## Nb2C [P-3m1, no. 164]
r²SCAN results
cell volume per atom: 14.1 Å³ per atom

## NiSi3P4 [C2, no. 5]
GGA-PBE results
mass density: 3.12 g/cm^3
decomposition energy ΔE_d (compound minus competing phases): 35 meV/atom
atomisation energy per atom: 4.27 eV atom⁻¹
electronic DOS g(E_F): 0.03 per eV per atom

## Nb3Ni7B2 [R-3m, no. 166]
r²SCAN results
cell volume per atom: 11.4 Å³ per atom

## B2 RuTi
r²SCAN results
resistivity ρ at 300 K: 5.3 μΩ·cm

## Dy3AgGeS7 [P63]
r²SCAN results
remark: without LO-TO splitting
top zone-centre optical mode: 430 1/cm

## Na2LiBi [R3m, no. 160]
r2SCAN+rVV10 results
calculated min. direct gap: 0.51 eV

## Sc5Pt2Bi [I4/mcm, no. 140]
r²SCAN results
cell volume per atom: 21.6 Å³ per atom

## Mo2Ga2C [P6_3/mmc, no. 194]
r²SCAN results
α_sol (flat surface): 46 %
localized surface plasmon resonance quality factor −ε_1/ε_2 at 532 nm: 0.00
reflectivity R(λ = 532 nm): 53 %
visible light transmission (VLT) at 10 nm film thickness: 17 %
polarization-dependent reflectance difference (532 nm): 3 points

## zinc-blende AlAs [F-43m], -2.25% biaxial strain in the (001) plane
PBEsol on HSE06 bands with spin–orbit coupling results
electron mobility (directional average, 300 K): 539.4 cm2/V·s
average electron mobility μ_e parallel to the strain plane at room temperature: 466.9 cm2/V·s
300 K electron mobility, perpendicular to the plane of strain: 684.4 cm2/V·s
hole mobility μ_h at room temperature (averaged over directions): 341.8 cm2/V·s
300 K average hole mobility in the plane of the applied strain: 385.8 cm2/V·s
out-of-plane hole mobility at room temperature (normal to the strain plane): 253.9 cm2/V·s
observed: unstrained AlAs (F-43m): hole mobility = 100 cm²/(V s) (300 K); unstrained AlAs (cubic, F-43m): electron mobility = 180 cm²/(V s) (300 K)

## CsNaV2O6 [I4/m, no. 87]
r²SCAN results
cell volume per atom: 18.8 Å³ per atom

## TaNSe [Pmmn, no. 59]
r2SCAN+rVV10 results
mass density: 8.15 g/cm^3
atomisation energy per atom: 6.37 eV atom⁻¹

## Hg3SiF6 [P2/m, no. 10]
r2SCAN with independent particles and HSE06's gap results
polarization-dependent absorption edge shift: 2.30 eV